When MgNiAl2 (space group Cmcm, No. 63) is calculated with r2SCAN meta-GGA, the net magnetic moment is 0.00 μB per formula unit.